Ru7IrO16 (Immm) by DFT (r2SCAN) => mean phonon frequency 416 cm-1, Debye temperature of the mean phonon frequency 797 K, widest phonon gap 45 cm-1, zero point energy 77.3 meV/atom, isochoric specific heat at 298 K 0.368 J/(g K)
Mn2GaCr3Se8 (R-3m) by DFT (r2SCAN) => mean phonon frequency (Mn) 167 cm-1, mean phonon frequency (Ga) 138 cm-1, mean phonon frequency (Cr) 223 cm-1, mean phonon frequency (Se) 154 cm-1